Calculated properties

PBEsol gives Fe3PtNi4 in Pmmm (+0.5% uniaxial strain along [100]) a density of states within about 0.2 eV of the Fermi level of 0.880 states/eV per atom, a spin polarisation near the Fermi level of -58.36 %, a largest spin moment on one atom of 2.836 μB, an energy relative to the unstrained cell of 0.229 meV/atom and a uniaxial stress, positive in tension of 1.492 GPa.

PBEsol gives the Cu₃Co(112̄0) surface in P6̄m2 (t_film = 5.0 Å) a density of states within about 0.2 eV of the Fermi level of 0.715 states/eV per atom, a spin polarisation near the Fermi level of -42.25 % and a largest spin moment on one atom of 1.801 μB.

vdW-DF3-opt2 gives ZnCuY₂As₂O₂ in P4̄m2 (ε_biax = +2.4% in the (110) plane, all other strains zero) a density of states within about 0.2 eV of the Fermi level of 0.187 states/eV per atom.

LDA gives BiAuOSe in P4/nmm (using the AgBiOSe cell parameters) a density of states within about 0.2 eV of the Fermi level of 0.139 states/eV per atom.

optPBE-vdW predicts that Ti2V2CN3 in Cmmm has a density of states within about 0.2 eV of the Fermi level of 0.564 states/eV per atom.

TM predicts that TiCrF₅ in Immm (remark: doubtful: the run may have ended in a false, metastable or unconverged electronic or spin state) has a density of states within about 0.2 eV of the Fermi level of 0.846 states/eV per atom, a spin polarisation near the Fermi level of 21.92 % and a largest spin moment on one atom of 3.797 μB.

HSE06 predicts that InGaBi2 in I-42d has a density of states within about 0.2 eV of the Fermi level of 0.025 states/eV per atom.

v2-sregTM gives CSi₂Ge₃ in Imm2 a density of states within about 0.2 eV of the Fermi level of 0.033 states/eV per atom.

HISS gives RuPdSrGe₂ in I4̄m2 (using the SrNiRuGe₂ cell parameters) a density of states within about 0.2 eV of the Fermi level of 0.207 states/eV per atom.

TM predicts that bismuth oxytelluride in I4/mmm has a density of states within about 0.2 eV of the Fermi level of 0.051 states/eV per atom.

optB88-vdW gives TiLiTl₂Cl₆ in P3̄m1 a density of states within about 0.2 eV of the Fermi level of 0.557 states/eV per atom, a spin polarisation near the Fermi level of 99.99 % and a largest spin moment on one atom of 0.870 μB.

LDA predicts that C54 titanium digermanide (+1% [100] uniaxial strain) has a density of states within about 0.2 eV of the Fermi level of 0.367 states/eV per atom.

LDA gives RhCu7 in Fm-3m a density of states within about 0.2 eV of the Fermi level of 0.474 states/eV per atom.

r2SCAN+D3(BJ) predicts that Pt₂TiSe₅Te in Cm (at a pressure of 6 GPa) has a density of states within about 0.2 eV of the Fermi level of 0.158 states/eV per atom.

optB88-vdW predicts that ScYTe in P4/nmm (remark: doubtful: the average over energy may be far from the value at the Fermi level itself, and can even change the other way) has a density of states within about 0.2 eV of the Fermi level of 0.953 states/eV per atom.

vdW-DF2 gives Mg2Pt3Zn3 in Amm2 (remark: doubtful: this method may have relaxed the cell to another structure than the given one) a density of states within about 0.2 eV of the Fermi level of 0.274 states/eV per atom.